Hf$_5$Si$_3$ contact to Si(110), with Se segregated at the interface by r²SCAN => γ$_{int}$ 0.79 J/m^2